Calculated properties

| crystal | symmetry | functional | ħω_p [eV] | square root of the mean-square Fermi velocity [×10⁵ m/s] | product of electrical resistivity ρ and carrier mean free path λ [×10⁻¹⁶ Ω m²] | smallest principal plasma frequency [eV] | ħω_p (max) [eV] | resistivity scaling figure of merit ρλ for the best axis [×10⁻¹⁶ Ω m²] |
|---|---|---|---|---|---|---|---|---|
| Y4Co2Zn3 | P2/m | r2SCAN | 3.06 | 3.57 | 20.9 | 2.57 | 3.54 | 16.6 |
| Ni4As3SeS4 | R3 | r2SCAN | 1.80 | 2.52 | 41.4 | 1.67 | 2.02 | 34.5 |
| monoclinic AsP | C2/m, no. 12 | r²SCAN+rVV10 | 0.68 | 2.74 | 311 | 0.60 | 0.77 | 240 |
| tetragonal Rh3RuCe2P4 | P-4m2, no. 115 | r2SCAN | 2.12 | 2.12 | 27.6 | 2.03 | 2.16 | 26.9 |